Computed values

crystal  space group  method  result
Fe3Sb2O4Br4  Cmce, no. 64  r2SCAN+U+rVV10  cell volume V 1128 Å³; number of formula units Z 4
MgAuB4  P6/mmm  WC  unit cell volume (6 atoms) 59.44 Å³
SrCu2O3  Pmmn  DFT-LDA  unit cell volume 151.6 Å³; number of atoms in the cell 12
cesium auride oxide  P63/mmc, no. 194  r2SCAN+rVV10  unit cell volume 355.8 Å³; number of atoms in the cell 10